Simulation summary

We ran DFT (r2SCAN) on tetragonal Al4Fe8U [No. 139] and found that its unit cell volume (Z = 2) is 360.9 Å³ and its volume per atom is 13.88 Å³.

When cubic Si5C3 [No. 215] is calculated with DFT (PBE), the unit-cell volume is 103.0 Å³ and the number of atoms in the cell is 8.

We ran r²SCAN+rVV10 on Rb2LiCoBr6 [P-3m1] and found that its cell volume V (Z = 1) is 280.2 Å³.

When PdAlF5 [C2/c] is calculated with DFT (r2SCAN), the cell volume (28 atoms) is 341.9 Å³.

When trigonal Zn2CaAs2 [No. 164] is calculated with DFT (PBE), the unit cell volume is 107.1 Å³ and the number of formula units Z is 1.

When tetragonal Cu4Mg2PmGe4 [No. 139] is calculated with DFT (r2SCAN), the unit cell volume is 369.8 Å³, the number of formula units Z is 2 and the volume per atom is 16.81 Å³.

We ran DFT (r2SCAN) on Ti4Ru3 [R-3] and found that its unit-cell volume (hexagonal axes, Z = 6) is 616.5 Å³.

When trigonal CdHgMgS3 [No. 156] is calculated with DFT (PBEsol), the volume of the conventional unit cell (Z = 2) is 291.1 Å³.

When trigonal ZrSSe [No. 156] is calculated with PET-OMAD-S+D3(BJ) (machine-learned potential), the unit-cell volume (3 atoms) is 64.47 Å³ and the volume per atom is 21.49 Å³.

We ran rev-vdW-DF2 on orthorhombic PbSiS2F2 [No. 31] and found that its unit cell volume (Z = 2) is 246.9 Å³.

When L12 SnPt3 [No. 221] is calculated with DFT (PBE), the cell volume V is 66.91 Å³, the number of formula units Z is 1 and the volume per atom is 16.73 Å³.

We ran PET-OMat-S (machine-learned potential) on monoclinic Li3Ni7 [No. 12] and found that its volume of the conventional unit cell (20 atoms) is 216.7 Å³.

We ran DFT (r2SCAN) on orthorhombic Sn4IrRuMg2 [No. 38] and found that its cell volume V is 325.9 Å³, its number of atoms in the cell is 16 and its volume per atom is 20.37 Å³.

When Co3Sn5Si [C2/m] is calculated with DFT (r2SCAN), the conventional cell volume (Z = 4) is 726.8 Å³.

When rhombohedral PdRu [No. 166] is calculated with DFT (r2SCAN), the volume of the unit cell (hexagonal axes) is 84.82 Å³, the number of atoms in the cell is 6 and the volume per atom is 14.14 Å³.

We ran DFT (PBEsol) on monoclinic Al8P5Sb3 [No. 6] and found that its cell volume V is 373.4 Å³, its number of formula units Z is 1 and its volume per atom is 23.34 Å³.

When orthorhombic TiCdO2Cl2 [No. 25] is calculated with vdW-DF-cx, the unit cell volume is 109.5 Å³ and the number of formula units Z is 1.

We ran DFT (PBEsol) on In3Ga2N4As [I-4m2] and found that its conventional cell volume (Z = 2) is 313.6 Å³ and its volume per atom is 15.68 Å³.

When monoclinic ordered GaP0.5Sb0.5 [No. 8] is calculated with MACE-MPA-0 (machine-learned potential), the unit cell volume is 401.4 Å³ and the number of atoms in the cell is 16.

We ran r²SCANh on ilmenite NaSbO3 [R-3] and found that its volume of the conventional unit cell (hexagonal axes) is 385.2 Å³ and its number of atoms in the cell is 30.

When SrAg2As2 [I4/mmm] is calculated with DFT (PBE), the volume of the unit cell (Z = 2) is 227.5 Å³.

When Mo3Co3Ge2Si [P-6] is calculated with DFT (LDA), the cell volume (Z = 1) is 114.0 Å³.

When Ir3PdGeSi3 [Pm] is calculated with PET-OMat-S (machine-learned potential), the cell volume V (8 atoms) is 120.6 Å³.

We ran DFT (r2SCAN) on BaSrLuBiO6 [Pc] and found that its unit cell volume (20 atoms) is 300.6 Å³.